Calculated properties

Calculations on GdAuTi2O6 [Pmc21, no. 26] with r2SCAN yield a net magnetization of 0.00 Bohr magnetons per atom.

Calculations on C14H24N2NiO15P4 [C2/c] (+2% biaxial strain in the (001) plane) with SCAN+rVV10 yield a net magnetization of 0.03 Bohr magnetons per atom.

With r2SCAN+rVV10, we obtain for LiFeSe2 [Pna21, no. 33] a net magnetization of 0.00 Bohr magnetons per atom.